First-principles data

r2SCAN+rVV10 run on Ir(111) [Fm-3m]/SiO2(10-10) [P3_221] stack finished: shortest distance across the interface = 1.98 Å
DFT (r2SCAN) run on aluminum orthotantalate (No. 14) finished: me* = 0.83 m_e
DFT (r2SCAN) run on shandite-type Ni3Sn2S2 (0001), outermost layer Sn, subsurface S finished: workfunction = 4.42 eV
vdW-DF run on Cd2Zn5S7 (No. 160) finished: computed lowest direct bandgap = 1.433 eV
hybrid DFT (HSE06) run on C4H9NO4S (No. 7) finished: computed direct gap Eg^dir = 5.65 eV, computed band gap with SOC = 5.45 eV
r2SCAN+rVV10 run on LaMgInBi3 (No. 11) finished: absolute value of the nuclear quadrupole coupling constant of magnesium = 3.29 MHz, Mg NQR frequency ν_NQR (highest line) = 0.981 MHz, main component Vzz of the EFG tensor at In = 15.4 ×10²¹ V/m², asymmetry parameter of the electric field gradient at In = 0.33, absolute value of the nuclear quadrupole coupling constant of indium = 287 MHz, In NQR frequency ν_NQR (highest line) = 47.5 MHz
r2SCAN+rVV10 run on glassy As33Sb26Se41 (remark: a learned potential made the glass) finished: mass density (ρ) = 5.05 g/cc
DFT (r2SCAN) run on Li3Be2(PO4)F4 (No. 82), no spin finished: E_form = -3.00 eV per atom
DD-r2SCANH with spin-orbit coupling run on La2ZnO4 (No. 62) finished: computed band-gap energy = 5.38 eV
r2SCAN+rVV10 with HSE06 band edges run on SrN6(011) [Fddd]/InGaAs2(100) [P-4m2] [zincblende (110)] interface finished: VBM of SrN6 relative to InGaAs2 = -2.77 eV, CBM of SrN6 relative to InGaAs2 = 1.59 eV
r2SCAN+rVV10 run on La2NI2Br (No. 12) finished: shortest La–N bond length = 2.37 Å, shortest La–Br bond length = 3.05 Å, shortest La–I bond length = 3.25 Å
r2SCAN+rVV10 run on glassy SiAlOxNy (Si:Al = 60:40, O:N = 67:33) (remark: a learned potential made the glass) finished: mass density (ρ) = 2.853 g/cc, Young's modulus of elasticity = 151.366 GPa, average cation coordination number = 4.055, mean bond distance = 1.732 Å, formation energy E_f = -2.342 eV per atom
DFT (r2SCAN) run on LaYCuSi3 (No. 69) finished: stiffness matrix element C44 = 67.0 GPa, stiffness matrix element C55 = 80.9 GPa, stiffness matrix element C66 = 75.6 GPa
r2SCAN shifted to the HSE06 gap run on CsLiTiO3 (No. 63) finished: photon energy at which the direct absorption coefficient reaches 1 μm⁻¹ = 5.19 eV, computed absorption edge offset above Eg = 0.14 eV, photon energy at which the direct absorption coefficient reaches 10 μm⁻¹ = 5.63 eV, optical absorption coefficient for vertical transitions at a wavelength of 589 nm = 0.00 per μm, ideal solar cell efficiency η (thickness L = 0.5 μm, direct absorption) = 0.0 %
r2SCAN+rVV10 run on ScAlTe3 (010) (No. 40), outermost layer Te, subsurface Te and Al finished: computed surface bandgap Eg = 0.96 eV
r2SCAN+rVV10 run on C8H10MnN4O6 (No. 14) finished: mean local plus induced spin moment per Mn atom = 5 μB
DFT (r2SCAN) run on MnPt7Sb2 (No. 139) finished: average volume per atom = 17.6 Å³ per atom
DFT (r2SCAN) run on Sr2NiTaO6 (100) (No. 87) finished: surface energy = 1.33 J m-2
SevenNet-l3i5 (machine-learned potential) run on Y3BiO4Se2 (No. 38) finished: S-wave velocity of the polycrystalline material = 1.709 km s⁻¹, elastic-constant Debye temperature TD = 217.9 K
hybrid DFT (HSE06) run on MoCrN (No. 129) finished: lowest zone-center optical phonon frequency (negative if imaginary) = 126.1 cm-1
r2SCAN+rVV10 run on ordered MgTe0.5Se0.5 (No. 115) finished: total magnetic moment per atom = 0.00 μ_B/atom
DFT (LDA) run on L12 PtNi3, -2% biaxial strain in the (110) plane (remark: doubtful) finished: energy difference ΔE with respect to the unstrained lattice = 12.79 meV atom⁻¹, mean in-plane stress σ∥ (positive = tensile) = -9.172 GPa
DFT (r2SCAN) run on Ti4AuSnC2 (P-6m2) (remark: doubtful) finished: λep = 1.070
DFT (r2SCAN) run on Y2Rh5Zn2Ga (No. 127) finished: L* (CIELAB colour) = 78, redness (a*) = 1, b* coordinate in CIELAB colour space = 9, chroma C* = 9